| formula | space group | case | theory | lowest Γ-point phonon frequency excluding acoustic modes (imaginary reported as negative) [1/cm] |
|---|---|---|---|---|
| CuGaS₂ | P4̄m2 | cell parameters taken from CuGaSe₂ | DFT-PBEsol | 78.63 |
| NiZnSn₂O₆ | R3 | - | DFT-r2SCAN | 127.5 |